Simulation summary

Crystal & Space group & System & Method & Remark & Result \\
\hline
BiMg2MnO6 & R3 & - & HSE06 & - & highest Mn on-site moment magnitude within atom-centered spheres 2.63 μ_B; highest O on-site moment magnitude within atom-centered spheres 0.18 μ_B; highest Bi on-site moment magnitude within atom-centered spheres 0.10 μ_B \\
Mg2Zr2Pt3 & R3m & - & r²SCAN & - & (ρλ)_max (worst transport axis) 94.5 ×10⁻¹⁶ Ω m² \\
C12H6N4O2Zn & Pc & mobile holes (h⁺) & r2SCAN + spin-orbit coupling & - & S (600 K, doping 1e+18 cm⁻³) 660 μV/K; S (600 K, doping 1e+19 cm⁻³) 462 μV/K; S (600 K, doping 1e+20 cm⁻³) 265 μV/K; S (600 K, doping 1e+21 cm⁻³) 82 μV/K \\
tellurium disulfide & P-3 & - & rev-vdW-DF2 & - & magnetic moment per atom 0.0 μ_B/atom \\
Nb4CoRh5 & P-1 & - & r²SCAN & - & (ρλ)_max (worst transport axis) 24.9 ×10⁻¹⁶ Ω m² \\
Sr5Zn2Ga5 & C2/m & - & r²SCAN & - & average Sr Bader charge 1.31 e; average Zn Bader charge -0.60 e; average Ga Bader charge -1.07 e \\
RbAg3S2 & C2/m & - & r²SCAN & - & shortest Ag–S distance 2.46 Å; shortest Rb–S distance 3.39 Å \\
NaMo6Br13 & P-1 & - & HSE06 & - & computed band-gap energy 3.1 eV \\
Sr4Hf3O10 & I4/mmm & - & r²SCAN & - & unit-cell parameter a 4.099 Å; c-axis lattice parameter 29.10 Å; density ρ 7.104 g cm⁻³; mean nearest-neighbour distance 2.192 Å \\
Na2MnSi2O6 & Pnnm & - & r2SCAN+U & - & computed lowest direct bandgap 2.65 eV \\
MgLu2GeO6 & R3 & -1.2% biaxial strain in the (0001) plane & r²SCAN & - & V/N 11 Å³/atom \\
Ca3Mg3Zn8 & Immm & - & r²SCAN & - & ΔE_f -0.2 eV per atom \\
ZrCu2Ga2 & I4/mmm & - & r²SCAN & - & average Bader volume per Zr atom 15.7 Å³; average Bader volume per Cu atom 14.1 Å³; average Bader volume per Ga atom 16.5 Å³ \\
rock-salt nickel(II) oxide & - & temperature: 300, grain: 50, mass of: O, mass: 58.7 & Boltzmann equation in r2SCAN+U, with O's mass set to 58.7 & - & r2SCAN+U BTE mode-averaged phonon linewidth normalized by frequency at room temperature with mass substitution on one element 0.66 %; fraction of κ_L due to wave-like tunneling at room temperature from the r2SCAN+U Boltzmann transport equation with one element's atomic mass altered 0.32 %; four-phonon scattering fraction for heat-carrying phonons at room temperature (BTE, r2SCAN+U, one element's mass changed) 19.9 %; phonon MFP at 50% κ_L accumulation at room temperature from the r2SCAN+U BTE with the atomic mass of one element modified 34.8 nm \\
ZrSiO4 & I41/amd & N on O's site next to Y on Zr's site & r²SCAN & the host may rearrange around N_O–Y_Zr(+1) & E_bind for (N_O-Y_Zr)⁺¹ formed from N_O⁺² + Y_Zr⁻¹ (isolated defects minus complex) 0.72 eV \\
CuAl2Cr3Se8 & R3m & - & r²SCAN & - & Cu 3d orbital occupancy per atom 9.7; occupied Cu 3d band centre relative to the VBM -1.70 eV; Al 3p orbital occupancy per atom 1.7; Cr 3d orbital occupancy per atom 4.7; occupied Cr 3d band centre relative to the VBM -2.33 eV; Se 4p orbital occupancy per atom 4.7 \\
CuAuCl4 & C2/c & - & r2SCAN+rVV10 shifted to the HSE06 gap & - & computed excess of the optical onset over the energy gap 0.03 eV; direct absorption edge (α = 10 μm⁻¹) 1.59 eV; direct absorption coefficient at 589 nm 48 per μm; limiting efficiency of a 0.5-micrometre-thick solar cell based on the direct absorption spectrum 30.7 % \\
Ta2VC2Si & I4mm & - & PBEsol & - & in-plane ρ_0 × λ (⊥ c) 15.81 10⁻¹⁶ Ω m²; (ρλ)_c 118.5 10⁻¹⁶ Ω m²; Voigt-Reuss-Hill Poisson ratio ν_VRH 0.284; polycrystalline longitudinal sound velocity 5.925 km/s; v_t (polycrystal) 3.253 km/s; θ_D^el 461.9 K \\
AmMoO4 & C2/c & - & r2SCAN+U & - & B/G 2.17; speed of longitudinal sound waves 4.97 km/s; v_t 2.65 km/s; mean acoustic wave velocity 2.96 km/s; θ_D 376 K; minimum lattice contribution to the thermal conductivity 1.0 W m-1 K-1 \\
alpha-silver antimony sulfide & C2/c & H_i center & DD-RSH-CAM & - & transition level (+1/-1) above E_v 1.58 eV; transition level (+1/-1) below E_c 0.73 eV \\
Sr2Pd2Sn & C2/c & - & r²SCAN & - & density of states at the Fermi level 0.64 per eV per atom \\
LaPd2F11 & I4/mcm & - & r²SCAN & - & modulus of rigidity 33.8 GPa; modulus of elasticity in tension 88.4 GPa; Poisson coefficient 0.31; density ρ 4.50 g cm⁻³; bulk modulus 76.4 GPa; universal anisotropy index A^U 0.56 \\
CaSnTeO6 & P312 & at 600 K & r²SCAN & - & force from third-order IFCs as % of that from second-order IFCs at classical thermal displacements 19; percentage share of four-phonon interactions in the scattering of heat-conducting phonons 7; coherence contribution to lattice thermal conductivity in percent 6 \\
Y4GeTe3 & Cmmm & - & r2SCAN+rVV10 & - & Y 4d PDOS at E_F (states/eV/Y atom) 0.61; Ge 4s PDOS at E_F (states/eV/Ge atom) 0.005; Ge 4p PDOS at E_F (states/eV/Ge atom) 0.085; Te 5s PDOS at E_F (states/eV/Te atom) 0.004; Te 5p PDOS at E_F (states/eV/Te atom) 0.073 \\
BaSrPt & R-3m & - & vdW-DF-cx & - & density ρ 6.83 g cm⁻³; total DOS at the Fermi energy 0.342 per eV per atom \\
HfTiSe2Te2 & Pm & +0.5% biaxial strain in the (100) plane & r2SCAN+D3(BJ) & - & lowest optical-branch frequency at the BZ center (negative for an imaginary mode) 75.13 cm^-1 \\
Ag2MgSnS4 & P-42m & - & r²SCAN & - & high-frequency relative permittivity 6.00 \\
MnPtS2 & R-3m & - & PBEsol+DMFT & - & maximum PM-phase persistent d-shell moment 1.737 μ_B; largest instantaneous d-shell magnetic moment 2.372 μ_B \\
La4FeRu3As4O4 & P-4m2 & - & r²SCAN & - & Ru 4d orbital occupancy per atom 7.5; mean energy of the filled ruthenium 4d states measured from the Fermi level -2.41 eV; As 4s orbital occupancy per atom 1.6; mean energy of the filled arsenic 4s states measured from the Fermi level -11.65 eV; As 4p orbital occupancy per atom 3.6; mean energy of the filled arsenic 4p states measured from the Fermi level -3.84 eV \\
Ga5Al3Sb8 & Cm & Te_Sb center (site 2 of 8), 1 in 24 & r²SCAN & doubtful & substitution energy 0.4 eV \\
bismuth oxysulfide & Pnnm & - & HSE06 + spin-orbit coupling & - & Seebeck coefficient at zero doping and T = 900 K -418 μV/K \\
CaNiZnSi2 & I-4m2 & - & r²SCAN & - & electric field gradient V_zz at Si 0.85 ×10²¹ V/m²; silicon electric field gradient (EFG) asymmetry parameter 0.98 \\